We ran r2SCAN+rVV10 on MgBeTe2 (space group P-4m2) and found that its shear elastic modulus is 21.6 GPa, its E is 56.4 GPa, its Poisson's ratio is 0.30, its crystal density is 4.34 g/cm3, its bulk modulus B is 47.7 GPa and its A^U is 0.54.

We ran r2SCAN on YSc₃Ni₈ (space group P3m1) and found that its bulk modulus B_0 is 146 GPa.

When LaZnPO (space group R3̄m) (at 300 K) is calculated with r2SCAN, the phonon frequency at 50% of cumulative κ_lat (grain size 100 nm) is 78 1/cm and the phonon frequency at 90% of cumulative κ_lat (grain size 100 nm) is 137 1/cm.

We ran PBEsol+DMFT on CsCl-type RuGa and found that its largest lasting magnetic moment of any d shell in the paramagnetic regime is 0.162 Bohr magnetons, its instantaneous d-shell moment (maximum over sites) is 1.469 Bohr magnetons and its mass enhancement m*/m is 1.237.

When B6As (space group R-3m) is calculated with DD-r2SCANH with spin-orbit coupling, the excess of the smallest direct bandgap over the fundamental bandgap at the DD-r2SCANH level is 0.13 eV.

When BaPdSn₂ (space group Cmcm) is calculated with r2SCAN, the ⟨V_Bader⟩(Ba) is 27.8 Å^3, the ⟨V_Bader⟩(Pd) is 24.5 Å^3 and the ⟨V_Bader⟩(Sn) is 30.0 Å^3.

We ran r2SCAN on Nb₅Ge₂As (space group I4/mcm) and found that its CIELAB lightness L* is 76, its a* coordinate in CIELAB color space is 1, its color parameter b* is 2 and its chroma C* is 3.

When the Al_Cu–Cu_Al double antisite in chalcopyrite copper aluminum sulfide (charge: 0) is calculated with r2SCAN, the ΔE for site exchange of a nearby atom pair is 1.47 eV.

We ran r2SCAN on CeOsSi (space group P4/nmm) and found that its rms vibrational amplitude of cerium in the c direction at 298 K is 0.080 Å, its square root of the mean-square displacement (MSD) of Ce along an axis normal to c at 298 K is 0.081 Å, its rms vibrational amplitude of osmium in the c direction at 298 K is 0.087 Å, its square root of the mean-square displacement (MSD) of Os along an axis normal to c at 298 K is 0.057 Å, its rms vibrational amplitude of silicon in the c direction at 298 K is 0.086 Å and its square root of the mean-square displacement (MSD) of Si along an axis normal to c at 298 K is 0.072 Å.

We ran r2SCAN on HfO₂ (hafnia) (space group Pbcn) and found that its calculated direct band gap deformation potential ∂E_g,dir/∂ln V is -3.88 eV and its bulk modulus B is 185 GPa. Measurements on HfO2 (PbCl2 type, Pnma) find a bulk modulus of 340 GPa.

We ran r2SCAN with HSE06 band edges on F substituting for O in melilite-type Sr₂MgGe₂O₇ (site 4e at 0.36 0.86 0.73, in the growth that favours it most) and found that its energy of formation for net charge +1 with the electron chemical potential at the VBM is -2.29 eV, its energy of formation for net charge 0 with the electron chemical potential at the VBM is 1.86 eV and its energy of formation for net charge -1 with the electron chemical potential at the VBM is 5.66 eV.

When NbRh₂Zn (space group I4/mmm) is calculated with revTPSS, the formation energy from the elements is -0.51 eV atom⁻¹.

When a neutral N vacancy in Pa4ZrN5 (space group I4/m) is calculated with PBEsol, the total magnetic moment change ΔM upon vacancy formation is 0.00 Bohr magnetons.

When Cu₂Au₈Zn (space group C2/m) is calculated with r2SCAN, the D(E_F) with spin-orbit interaction is 0.31 per eV per atom.

When AlVO₄ (aluminium vanadate) (space group P1̄) is calculated with r2SCAN, the constant-volume specific heat (Cv, 298 K) is 0.713 J/g·K.

When Zr₂TiN₃ (space group Immm) is calculated with r2SCAN+rVV10, the crystal density is 6.72 g/cm3, the energy relative to competing phases is 65 meV/atom, the atomisation energy per atom is 7.16 eV atom⁻¹ and the Fermi-level density of states is 0.37 per eV per atom.